r²SCAN predicts that BaCo4B4 (No. 86) has an average Ba Bader charge of 1.19 e, an average Co Bader charge of 0.08 e and an average B Bader charge of -0.38 e.
r²SCAN gives Ca2Ni3Ga2 (C2/m) an average Ca Bader charge of 1.33 e, an average Ni Bader charge of -0.66 e and an average Ga Bader charge of -0.34 e.
r²SCAN gives CeRu4B4 (No. 142) an average Ce Bader charge of 1.60 e, an average Ru Bader charge of -0.15 e and an average B Bader charge of -0.25 e.
r²SCAN predicts that HfIn3 (No. 139) has an average Hf Bader charge of 1.13 e and an average In Bader charge of -0.38 e.
r²SCAN predicts that Zr6Rh16Si7 (Fm-3m) has an average Zr Bader charge of 1.65 e, an average Rh Bader charge of -0.84 e and an average Si Bader charge of 0.51 e.
r²SCAN+U predicts that Sr3CoIrO6 (No. 15) has an average Sr Bader charge of 1.59 e, an average Co Bader charge of 1.30 e, an average Ir Bader charge of 1.61 e and an average O Bader charge of -1.28 e.
r²SCAN predicts that BeCdSi2As4 (No. 82) has an average Be Bader charge of 1.57 e, an average Cd Bader charge of 0.52 e, an average Si Bader charge of 1.30 e and an average As Bader charge of -1.17 e.
r²SCAN predicts that ZrNb3Sn2C2 (No. 156) has an average Zr Bader charge of 1.55 e, an average Nb Bader charge of 1.28 e, an average Sn Bader charge of -0.74 e and an average C Bader charge of -1.95 e.